When Na2ZnSiTe4 (space group I-42m) is calculated with r2SCAN+rVV10, the hull distance is 29 meV/atom, the cohesive energy is 2.95 eV per atom, the density is 4.84 g cm⁻³ and the DFT+SOC formation energy is -0.600 eV per atom. We ran DFT-r2SCAN on CaLa2N6Ta2 (space group I4/mmm, tetragonal) and found that its hull distance is 14 meV/atom, its cohesive energy is 6.50 eV per atom, its density is 7.79 g cm⁻³ and its DFT+SOC formation energy is -1.538 eV per atom. When C24H23NO5S (space group P1, triclinic) is calculated with r2SCAN+rVV10, the hull distance is 185 meV/atom, the cohesive energy is 5.04 eV per atom and the density is 1.39 g cm⁻³. When Ba5Pu2O12 (space group P-1) is calculated with DFT-r2SCAN, the hull distance is 61 meV/atom, the cohesive energy is 5.50 eV per atom, the density is 6.24 g cm⁻³ and the DFT+SOC formation energy is -2.898 eV per atom. We ran r2SCAN+U on Ba2Fe3HO22P6 (space group P-1, triclinic) and found that its hull distance is 0.0 meV/atom and its density is 3.74 g cm⁻³. We ran r2SCAN+U on NH4NiGa2(PO4)3·2H2O (space group C2/c, monoclinic) and found that its hull distance is 0.0 meV/atom and its density is 3.13 g cm⁻³. We ran r2SCAN+rVV10 on Fr6Po2O (space group P-3m1) and found that its hull distance is 0.0 meV/atom, its density is 7.17 g cm⁻³ and its DFT+SOC formation energy is -1.097 eV per atom. We ran DFT-r2SCAN on LuO4Ta (space group I41/a, tetragonal) and found that its hull distance is 14 meV/atom, its cohesive energy is 7.45 eV per atom, its density is 9.80 g cm⁻³ and its DFT+SOC formation energy is -3.506 eV per atom. In the lab, LuO4Ta (phase not stated) shows a density of 9.75 g/cm³. When Cs2Ni2PdS4 (space group Fmmm, orthorhombic) is calculated with r2SCAN+rVV10, the hull distance is 4 meV/atom, the cohesive energy is 4.03 eV per atom and the density is 4.71 g cm⁻³. We ran r2SCAN+rVV10 on F4LiO2Tc (space group P-421m, tetragonal) and found that its hull distance is 0.0 meV/atom, its cohesive energy is 4.46 eV per atom and its density is 3.80 g cm⁻³. We ran r2SCAN+U on Fe2K4O5 (space group P21/c, monoclinic) and found that its hull distance is 0.0 meV/atom and its density is 3.14 g cm⁻³. We ran DFT-r2SCAN on Cr3Li3NiS8 (space group R-3m, rhombohedral) and found that its hull distance is 48 meV/atom, its cohesive energy is 3.98 eV per atom and its density is 3.31 g cm⁻³.